Calculations on O3Y2 (R-3c, #167) with DFT (r2SCAN) yield a unit cell volume (hexagonal axes) of 436.8 Å³ and a number of atoms in the cell of 30. With DFT (r2SCAN), we obtain for Ba3Nb4O15Ti (Pc, #7) a conventional cell volume (Z = 2) of 638.0 Å³. With vdW-DF-cx, we obtain for AgPd2Sn (P-6m2, #187) a volume of the unit cell of 76.56 Å³ and a number of atoms in the cell of 4. Calculations on BBaCdFO3 (P-6, #174) with DFT (r2SCAN) yield a cell volume V of 104.5 Å³ and a number of formula units Z of 1. Calculations on BiPd (P6_3/mmc, #194) with DFT (PBEsol) yield a unit cell volume (Z = 2) of 90.18 Å³. Calculations on KMn(HCO2)3 (C2/c) with r2SCAN+U yield a volume of the unit cell of 689.9 Å³, a number of formula units Z of 4 and a volume per atom of 12.32 Å³. Calculations on Na2Ni2O4I (P2/m) with DFT (r2SCAN) yield a unit cell volume (18 atoms) of 264.6 Å³. Calculations on ZnAs2 (I41/amd) with r2SCAN+rVV10 yield a volume of the conventional unit cell of 269.4 Å³ and a number of atoms in the cell of 12. Calculations on MgMnPd (P4/nmm, #129) with DFT (r2SCAN) yield a unit-cell volume of 97.62 Å³ and a number of formula units Z of 2. With DFT (PBE), we obtain for AlGaP2 (P3m1, #156) a cell volume of 83.46 Å³, a number of atoms in the cell of 4 and a volume per atom of 20.86 Å³. Calculations on AlAs4Ca3La (Pnnm, #58) with DFT (r2SCAN) yield a cell volume (Z = 4) of 945.0 Å³. Calculations on Cd4S5Zn (R3m, #160) with DFT (r2SCAN) yield a conventional cell volume (hexagonal axes, 30 atoms) of 725.4 Å³. Calculations on BiPd2Zn (Fm-3m, #225) with DFT (PBEsol) yield a cell volume (Z = 4) of 275.0 Å³. Calculations on Al2Ga2La (I4/mmm, #139) with PET-MAD-S 1.6 (machine-learned potential) yield a volume of the unit cell (Z = 2) of 199.5 Å³. Calculations on SV (P-6m2, #187) with DFT (PBEsol) yield a volume of the conventional unit cell (2 atoms) of 25.50 Å³ and a volume per atom of 12.75 Å³. Calculations on CN2NbZr2 (P-3m1, #164) with DFT (PBEsol) yield a cell volume (6 atoms) of 69.78 Å³. With PBEsol+D3(BJ), we obtain for rock-salt MgSe (Fm-3m) a cell volume V of 159.1 Å³ and a number of atoms in the cell of 8. With LAK, we obtain for Ag6AuPd (P4/mmm, #123) a volume of the unit cell of 151.0 Å³ and a number of formula units Z of 1. With DFT (PBEsol), we obtain for Mg2O4Si (P-3m1, #164) a unit cell volume of 146.7 Å³ and a number of formula units Z of 2. Calculations on AsPb3Zr5 (P6_3/mcm, #193) with DFT (r2SCAN) yield a cell volume (18 atoms) of 400.5 Å³. Calculations on H3InO3 (P6_3/m, #176) with MACE-MPA-0 (machine-learned potential) yield a volume of the conventional unit cell of 144.6 Å³ and a number of atoms in the cell of 14. Calculations on AlAs2Ga3P2 (I4/mmm, #139) with vdW-DF3-opt2 yield a unit cell volume of 288.6 Å³ and a number of formula units Z of 2. Calculations on Cr2O5Si (P-1, #2) with DFT (r2SCAN) yield a unit cell volume (Z = 4) of 319.7 Å³ and a volume per atom of 9.990 Å³. With r2SCAN+rVV10, we obtain for TlErP2Se6 (P21) a volume of the conventional unit cell (20 atoms) of 512.6 Å³ and a volume per atom of 25.63 Å³.